Computed values

1. CuPt-ordered Ga2PAs (R3m): WC cell volume (hexagonal axes) 261.3 Å³, number of formula units Z 3
2. SiSb (P-6m2): DFT (r2SCAN) cell volume V (4 atoms) 131.5 Å³